First-principles data

[HSE] YScO3 (Ibca, no. 73), Sc_i center: zero-phonon line energy E_ZPL for capture of a hole by the defect with charge +2 = 4.17 eV, relaxation energy for hole capture in charge state +2 = 0.84 eV, average phonon energy for hole capture in charge state +2 = 65 meV, lower limit of the Huang-Rhys parameter for hole capture at q = +2 = 12.8, classical barrier for nonradiative hole capture in charge state +2 = 3.31 eV, peak photon energy emitted if hole capture by the +2 charge state is radiative = 3.33 eV
[r²SCAN] La2Zn5Pb (Cmcm, no. 63): abs. cross section per particle volume (small sphere in water, 400–700 nm) = 14 μm²/μm³, abs. cross section per particle volume (small sphere in water, 700–1350 nm) = 5.0 μm²/μm³
[r²SCAN] K2MoO4 (C2/m): compression modulus = 33 GPa
[HSE] SrAuSn (P4/nmm, no. 129): wavenumber of the lowest-lying optical phonon at the Brillouin zone centre (negative if imaginary) = 26.48 cm-1